Within r2SCAN, ferroelectric orthorhombic zirconium oxide is found to have a cell volume V of 136.7 Å³ and a number of atoms in the cell of 12.